Computed values

formula	space group	functional	remark	result
CsLiZnTe2	I-4m2	DFT (r2SCAN)	-	cell volume V 316.6 Å³; number of atoms in the cell 10; volume per atom 31.66 Å³
ordered Zr0.5Ti0.5N	No. 123	DFT-PBEsol	-	cell volume V 42.66 Å³; number of atoms in the cell 4
NiMnO2(OH)2	P-3m1	r2SCAN+rVV10	-	cell volume V (Z = 1) 70.64 Å³
CuAg	No. 227	DFT (r2SCAN)	-	cell volume V 466.2 Å³; number of formula units Z 16
L12 AuCu3	No. 221	DFT (LDA)	-	cell volume V (4 atoms) 49.98 Å³
WSO6	No. 99	DFT-PBEsol	-	cell volume V (Z = 1) 95.73 Å³
Sr2PaScAs4	No. 10	r2SCAN+rVV10	-	cell volume V (8 atoms) 211.0 Å³
CsAlSe3	No. 9	DFT-PBEsol	-	cell volume V (Z = 4) 643.8 Å³
MgNiRuSn	No. 216	DFT (r2SCAN)	-	cell volume V 238.6 Å³; number of formula units Z 4
TiNbRu2	No. 225	r2SCAN+rVV10	-	cell volume V (Z = 4) 242.2 Å³
Li2Ba2SbBi	No. 187	PET-MAD-S 1.6 (machine-learned potential)	-	cell volume V 196.9 Å³; number of formula units Z 1
NiAuSn2	No. 59	DFT (r2SCAN)	-	cell volume V 159.8 Å³; number of formula units Z 2
Nb3Mo3PbSi	R3	MACE-MPA-0 (machine-learned potential)	-	cell volume V (hexagonal axes) 408.1 Å³; number of formula units Z 3
Cs2BaF4	No. 64	r2SCAN+rVV10	-	cell volume V (Z = 4) 727.7 Å³
Cs2MoOI5	No. 107	CHGNet 0.3.0 (machine-learned potential)	not the ground state	cell volume V (Z = 2) 809.9 Å³
La2C2N4O	No. 15	MACE-MPA-0 (machine-learned potential)	-	cell volume V (36 atoms) 512.0 Å³
Ga4Al2P4SbAs	No. 65	DFT-PBEsol	-	cell volume V (Z = 2) 429.7 Å³
BaCaHg2F8	No. 119	DFT (r2SCAN)	-	cell volume V 367.7 Å³; number of formula units Z 2
Ag3Cu3Sn2	P-6m2	DFT-PBEsol	-	cell volume V 129.2 Å³; number of formula units Z 1
Be3MnO4	No. 215	r2SCAN+U	-	cell volume V 67.04 Å³; number of atoms in the cell 8
Au8Zn3	No. 12	DFT (r2SCAN)	-	cell volume V 365.0 Å³; number of atoms in the cell 22
KTaO3	Pm-3m	DFT-PBE	-	cell volume V (5 atoms) 64.93 Å³; volume per atom 12.99 Å³
TlNdSe2	No. 166	r2SCAN+rVV10	-	cell volume V (hexagonal axes) 364.4 Å³; number of atoms in the cell 12; volume per atom 30.37 Å³
Sn2S3Te	Pmc21	r2SCAN+D3(BJ)	-	cell volume V 310.2 Å³; number of formula units Z 2
LiAgS	No. 139	SevenNet-0 (machine-learned potential)	-	cell volume V (Z = 8) 559.3 Å³
GeBiSbTe4	No. 160	rev-vdW-DF2	-	cell volume V (hexagonal axes, Z = 6) 1338 Å³
TaNb3Bi4	No. 25	DFT-PBEsol	-	cell volume V 179.6 Å³; number of formula units Z 1
CuCdSCl	No. 59	r2SCAN+rVV10	-	cell volume V 173.2 Å³; number of formula units Z 2
titanium dioxide-II	-	DFT-PBEsol	-	cell volume V (Z = 4) 122.0 Å³
Tm2Ru	No. 140	DFT (r2SCAN)	-	cell volume V 274.1 Å³; number of atoms in the cell 12
hcp iron	-	DFT (LDA)	-	cell volume V (2 atoms) 19.17 Å³; volume per atom 9.584 Å³
ordered Cd0.75Mg0.25Se	No. 160	PET-MAD-S 1.6 (machine-learned potential)	-	cell volume V (hexagonal axes) 676.3 Å³; number of atoms in the cell 24